Calculated properties

BeB$_{10}$C$_{4}$ [C2, no. 5] by DFT (r2SCAN) -> unit cell volume (Z = 2) 211.5 Å³
ScLaSe$_{3}$ [Pnma, no. 62] by r2SCAN+rVV10 -> unit cell volume 486.4 Å³, number of formula units Z 4, volume per atom 24.32 Å³
InGa2AlAs4 [R3m] by GFN1-xTB (tight binding) -> unit cell volume (hexagonal axes) 569.6 Å³, number of formula units Z 3
Co$_{5}$IrTa$_{2}$ [Amm2, no. 38] by rev-vdW-DF2 -> unit cell volume 198.3 Å³, number of atoms in the cell 16
YbOBr [P4/nmm, no. 129] by r2SCAN+rVV10 -> unit cell volume 116.8 Å³, number of formula units Z 2
Zn$_{4}$Ca$_{3}$ [Immm, no. 71] by r2SCAN+rVV10 -> unit cell volume (14 atoms) 334.3 Å³
MgCaF$_{4}$ [Cmcm, no. 63] by DFT (PBEsol) -> unit cell volume (Z = 4) 314.9 Å³, volume per atom 13.12 Å³
TaSbO$_{5}$ [Pm, no. 6] by PBE+U -> unit cell volume 98.44 Å³, number of formula units Z 1, volume per atom 14.06 Å³
Ag$_{2}$Pd$_{3}$Se$_{2}$ [C2/m, no. 12] by DFT (r2SCAN) -> unit cell volume (14 atoms) 247.8 Å³, volume per atom 17.70 Å³
PdSrH$_{2}$ [P4$_{2}$/mmc, no. 131] by DFT (r2SCAN) -> unit cell volume 109.4 Å³, number of atoms in the cell 8, volume per atom 13.68 Å³
scheelite-type CaSeO$_{4}$ by optB86b-vdW -> unit cell volume 299.0 Å³, number of atoms in the cell 24
K3GaH6 [Fm-3m] by DFT (r2SCAN) -> unit cell volume (Z = 4) 611.6 Å³, volume per atom 15.29 Å³
AlWO5 [C2/c] by r2SCAN+U -> unit cell volume (Z = 4) 380.8 Å³, volume per atom 13.60 Å³
In$_{2}$Pt$_{2}$Sr [I4/mmm, no. 139] by hybrid DFT (HSE06) -> unit cell volume (Z = 2) 232.5 Å³
Li$_{7}$O$_{2}$ [R-3m, no. 166] by DFT (r2SCAN) -> unit cell volume (hexagonal axes, 27 atoms) 318.9 Å³, volume per atom 11.81 Å³
VGaO$_{4}$ [C2/m, no. 12] by r2SCAN+U -> unit cell volume 562.6 Å³, number of atoms in the cell 48
AgBaScSe3 [Cmcm] by r2SCAN+rVV10 -> unit cell volume 602.4 Å³, number of atoms in the cell 24
GeHfCSn [R3m, no. 160] by DFT (PBE) -> unit cell volume (hexagonal axes) 240.2 Å³, number of formula units Z 3
Ca$_{6}$As$_{2}$PS [P2$_{1}$/c, no. 14] by r2SCAN+rVV10 -> unit cell volume (Z = 2) 545.0 Å³
Co$_{2}$CaO$_{4}$ [Pmmn, no. 59] by r2SCAN+rVV10 -> unit cell volume (28 atoms) 295.5 Å³
InLuSr$_{2}$ [Fm-3m, no. 225] by DFT (PBEsol) -> unit cell volume (Z = 4) 540.6 Å³
kesterite SnZnCu$_{2}$S$_{4}$ by DFT (PBEsol) -> unit cell volume 310.6 Å³, number of atoms in the cell 16
ordered Ga$_{0.75}$In$_{0.125}$Al$_{0.125}$N [P-42m, no. 111] by PET-OMAD-S (machine-learned potential) -> unit cell volume (16 atoms) 187.7 Å³
ReMgH$_{8}$ [C2/m, no. 12] by DFT (PBEsol) -> unit cell volume 339.6 Å³, number of atoms in the cell 40, volume per atom 8.490 Å³
InAlGe2 [P4/mmm] by PET-MAD-S 1.6 (machine-learned potential) -> unit cell volume 80.78 Å³, number of formula units Z 1
PtTeCl [P2$_{1}$/c, no. 14] by r2SCAN+D4 -> unit cell volume 301.4 Å³, number of formula units Z 4
La4IrIn6Ga6 [Im-3m] by DFT (r2SCAN) -> unit cell volume 790.2 Å³, number of formula units Z 2, volume per atom 23.24 Å³
V$_{2}$MnBaNa$_{2}$O$_{8}$ [P-3, no. 147] by r2SCAN+U -> unit cell volume 191.5 Å³, number of formula units Z 1
Ti$_{8}$ZrAl$_{7}$N$_{16}$ [P-1, no. 2] by DFT (r2SCAN) -> unit cell volume 294.4 Å³, number of formula units Z 1
HfAcF$_{7}$ [P2$_{1}$/m, no. 11] by DFT (r2SCAN) -> unit cell volume (Z = 2) 246.8 Å³
K$_{4}$Li$_{3}$Be$_{3}$BF$_{16}$ [P-43n, no. 218] by r2SCAN+rVV10 -> unit cell volume (54 atoms) 785.2 Å³
thorutite (Ti$_{2}$ThO$_{6}$) by MACE-MPA-0 (machine-learned potential) -> unit cell volume 237.9 Å³, number of atoms in the cell 18